compound	symmetry	case	functional	calculated band gap [eV]
Ga2AlBN4	P-42m	sheared by +0.75% between the [100] and [001] axes	HSE	4.28
Y6SiTe3S2	C2/m	-	r2SCAN+SOC	0.00